{"formula": "CsRb2CdF5", "sg": "Immm", "case": "-0.75% biaxial strain in the (100) plane", "xc": "DFT (r2SCAN)", "conduction-band effective mass [m0]": 0.50}
{"formula": "C13H21NO3", "sg": "P2_1", "xc": "r²SCAN+rVV10", "conduction-band effective mass [m0]": 18.00}
{"formula": "C12H24N3O12Sm", "sg": "R3", "xc": "r²SCAN+rVV10", "conduction-band effective mass [m0]": 9.70}
{"formula": "Ca3CdO4", "sg": "Pmmm", "xc": "DFT (PBEsol)", "conduction-band effective mass [m0]": 0.34}
{"formula": "Li2MgSnSe2Te2", "sg": "C2", "xc": "r²SCAN+rVV10", "remark": "doubtful", "conduction-band effective mass [m0]": 0.26}
{"formula": "Ti3TaO8", "sg": "P1", "xc": "r²SCAN+U", "conduction-band effective mass [m0]": 7.10}
{"formula": "Co(VO)2(PO4)2·4H2O", "sg": "P-1", "xc": "r²SCAN+U", "conduction-band effective mass [m0]": 32.00}
{"formula": "PbCd3TeSSe2", "sg": "Cm", "xc": "WC", "conduction-band effective mass [m0]": 0.29}
{"formula": "Na2AlBSe4", "sg": "I-4", "xc": "r²SCAN-L", "conduction-band effective mass [m0]": 0.25}
{"formula": "SrInAlTe4", "sg": "P4/nbm", "xc": "r²SCAN+rVV10", "conduction-band effective mass [m0]": 0.24}
{"formula": "AgTaO3", "sg": "R-3c", "xc": "DFT (r2SCAN)", "conduction-band effective mass [m0]": 0.49}
{"formula": "KBeP3O9", "sg": "P212121", "xc": "DFT (r2SCAN)", "conduction-band effective mass [m0]": 0.56}
{"formula": "BaSrHfSnO6", "sg": "F-43m", "xc": "DFT (r2SCAN)", "conduction-band effective mass [m0]": 0.38}
{"formula": "MgY2O4", "sg": "Cmce", "xc": "DFT (r2SCAN)", "conduction-band effective mass [m0]": 1.18}
{"formula": "DyAsTe", "sg": "Pnma", "xc": "DFT (r2SCAN)", "conduction-band effective mass [m0]": 0.20}
{"formula": "Cs3Hg2Br7", "sg": "Cmmm", "xc": "r²SCAN+rVV10", "conduction-band effective mass [m0]": 0.28}
{"formula": "CuPH2Se4", "sg": "P1", "xc": "DFT (r2SCAN)", "conduction-band effective mass [m0]": 1.50}
{"formula": "RbNa2SbBr6", "sg": "R3", "xc": "r²SCAN+rVV10", "conduction-band effective mass [m0]": 6.20}
{"formula": "ordered Na0.2Li0.8I", "sg": "I4/mmm", "xc": "r²SCAN+rVV10", "conduction-band effective mass [m0]": 0.47}
{"formula": "ordered In0.4Al0.2Ga0.4P0.8As0.2", "sg": "Cm", "case": "+1.2% [100] uniaxial strain", "xc": "DFT (r2SCAN)", "conduction-band effective mass [m0]": 0.12}
{"formula": "HgPb3S3Se", "sg": "R3m", "xc": "TASK", "conduction-band effective mass [m0]": 0.28}
{"formula": "TlGeClF2", "sg": "P2_1/m", "xc": "r²SCAN+rVV10", "conduction-band effective mass [m0]": 1.10}
{"formula": "ZnSO4", "sg": "F-43m", "xc": "DFT (r2SCAN)", "conduction-band effective mass [m0]": 0.53}
{"formula": "K3HBr2", "sg": "P-3m1", "xc": "r²SCAN+rVV10", "conduction-band effective mass [m0]": 0.44}
{"formula": "TlHBr2", "sg": "I4/mcm", "xc": "r²SCAN+rVV10", "conduction-band effective mass [m0]": 0.31}
{"formula": "Sc2ZnSnN4", "sg": "Pm", "xc": "DFT (PBEsol)", "conduction-band effective mass [m0]": 0.18}
{"formula": "LiY2AuO2Te2", "sg": "P-4m2", "xc": "revTPSS", "conduction-band effective mass [m0]": 0.75}
{"formula": "Cu3Ti2Nb2O12", "sg": "C2/m", "xc": "DFT (r2SCAN)", "conduction-band effective mass [m0]": 1.60}
{"formula": "FrSr2AtO6", "sg": "R3", "xc": "DFT (r2SCAN)", "conduction-band effective mass [m0]": 0.97}
{"formula": "ordered PbZr0.5Ti0.5O3", "sg": "P4/mmm", "xc": "rSCAN", "remark": "doubtful", "conduction-band effective mass [m0]": 0.81}
{"formula": "Li7TaO6", "sg": "R3", "case": "+3% [11-20]/[1-100] shear strain", "xc": "LMBJ", "remark": "doubtful", "conduction-band effective mass [m0]": 5.52}
{"formula": "Li2AgTiF8", "sg": "Cmmm", "xc": "DFT (r2SCAN)", "conduction-band effective mass [m0]": 15.00}